Within PBEsol+DMFT at 600 K with a fixed double counting, cubic Laves phase YCo2 (#227) (double counting: fixed, bands: pbesol, kelvin: 600) is found to have a DMFT magnetic-ion character of the band-edge states (lesser of the two edge values, 0 if there is no gap or a broad band defines it) of 0.00 %.

monoclinic ordered Sc0.5In0.25Al0.25N (#12) (-2.4% uniaxial strain along [100], other dimensions held) was studied in BEEF-vdW, where its ΔE vs. the undeformed cell equals 8.092 meV per atom and its uniaxial stress σ (positive in tension) equals -9.530 GPa.

tetragonal IrPdAl2 (#123) was studied in r2SCAN, where its real part of the dielectric function at 633 nm equals -4.3 and its imaginary part of the dielectric function at 633 nm equals 7.2.

BaCuAlSi2 (I-4m2) (+1.6% uniaxial strain along [001]) was studied in HSE06, where its lowest optical phonon frequency at Γ (imaginary shown as negative) equals -26.91 cm-1.

Free carriers (electrons) in rhombohedral ordered In0.2Ga0.8Sb (#160) was studied in HSE06 with spin–orbit coupling, where its max. power factor/τ (T = 300 K) equals 9.0 ×10¹⁰ W/(m K² s), its max. power factor/τ (T = 600 K) equals 30 ×10¹⁰ W/(m K² s) and its max. power factor/τ (T = 900 K) equals 57 ×10¹⁰ W/(m K² s).

Within r2SCAN+rVV10, a film of P42/mnm TiO2 (100) on R-3c Ba3W2O9 (11-20) is found to have an ideal work of separation of 0.688 J/m^2, a shortest interatomic distance across the interface of 1.76 Å and an interface dipole potential of 2.35 eV.

Within r2SCAN+rVV10, monoclinic Ba3In2P4 (#15) (at 600 K) is found to have a phononic part of the thermal conductivity for heat flow along the crystallographic a axis of 0.88 W/m-K, a lattice thermal conductivity along [010] of 0.88 W/m-K and a lattice thermal conductivity along the c axis of 0.76 W/m-K.

Within r2SCAN+rVV10, triclinic C17H12ClNO5 (#2) is found to have a magnitude of e²qQ/h at the Cl site of 69.6 MHz and a Cl NQR frequency ν_NQR (highest line) of 34.9 MHz.

triclinic ordered Ge0.4375Si0.5625 (#1) was studied in r2SCAN, where its electron effective mass along a direction 11° from [101] equals 0.26 m_e, its electron mass 21° off the a-axis equals 0.28 m_e and its m_e* at 15° from the (010) plane normal equals 0.30 m_e.

Within Boltzmann equation in r2SCAN+rVV10, orthorhombic Be6PdPtTe8 (#25) (temperature: 300) is found to have a lattice thermal conductivity (κ_xx + κ_yy + κ_zz)/3 at 300 K (r2SCAN, BTE) of 18.75 W/m-K, a κ_lat along the lowest-conductivity axis (T = 300 K, r2SCAN+rVV10) of 6.06 W/m-K, a ratio of the largest to the smallest principal lattice thermal conductivity at 300 K in r2SCAN with van der Waals interactions of 4.2, a r2SCAN+vdW average phonon linewidth-to-frequency ratio at 300 K of 0.3 % and a fractional contribution of intermode tunnelling to κ_ph at T = 300 K from the phonon Boltzmann equation in r2SCAN of 0.58 %.

Within r2SCAN, Be2Zn3SSe4 (R3m) is found to have an E_form of -0.86 eV/atom.

the triclinic ScSeS (100) surface (#2) (14.9 Å film) was studied in HSE12, where its VBM depth below vacuum equals 5.23 eV.